Computed values

According to r2SCAN+rVV10, Pt(111) on In2O3(0001) (corundum structure) (remark: this method failed a lab check: a work of adhesion's change between two substrates) has a work of separation W$_{sep}$ of 1.30 J/m2, an adhesion energy W$_{ad}$ (capped at twice the metal's surface energy) of 1.30 J/m2 and a contact angle of 112 deg. At the r2SCAN level, CsOsNbO6 in Imma shows a nearest-neighbour Os–O distance of 1.89 angstrom, a nearest-neighbour Nb–O distance of 1.96 angstrom and a nearest-neighbour Cs–O distance of 3.23 angstrom. According to HSE06+SOC, CuSbF$_6$ in Fm-3m, cubic has a σ/τ at zero doping and T = 300 K of 0.0021 ×10¹⁸ per Ω m s, a σ/τ at zero doping and T = 600 K of 0.29 ×10¹⁸ per Ω m s and a σ/τ at zero doping and T = 900 K of 1.7 ×10¹⁸ per Ω m s. At the r2SCAN+rVV10 level, Na2HgIn2Cl6 in C2/m shows a DOS-weighted average of E − E$_{VBM}$ over occupied Cl 3p states of -2.41 eV. At the r2SCAN level, Nb$_2$VSi$_2$ in P4/mbm, tetragonal shows an interband contribution to ε$_2$ at 3 eV of 14 and an interband contribution to ε$_2$ at 5 eV of 12. At the SevenNet-0 (machine-learned potential) level, Cu$_2$AgAu in P2/m, monoclinic shows a bulk modulus B of 117 GPa. At the r2SCAN level, CrB-type LaGa shows a plasma energy of 2.32 eV, a root mean square (RMS) electron velocity on the Fermi surface of 3.02 ×10⁵ m/s, a ρ$_0$ × λ of 32.8 ×10⁻¹⁶ Ω m², a lowest Drude plasma frequency of 2.17 eV, a largest intraband plasma frequency of 2.54 eV and a ρλ product along the best axis of 25.4 ×10⁻¹⁶ Ω m². According to a learned potential, harmonic, on a structure that the potential relaxed and DFT didn't, In$_{24}$MoAs$_7$Te$_{24}$ in Cm, monoclinic (element: Mo) has a lowest Γ-point optical phonon frequency from a machine-learned potential (negative if imaginary) of 17 1/cm, a MLIP highest zone-center phonon frequency without the non-analytical correction of 287 1/cm, a phonon ω$_{min}$ over cell-doubling q (ML potential, < 0 if imaginary) of 14 1/cm, a largest imaginary phonon frequency from a machine-learning potential (given as negative, 0 if none) of 0 1/cm, a highest phonon wavenumber calculated with a machine-learning force field of 289 1/cm and a MLIP-predicted mean phonon wavenumber of 117 1/cm.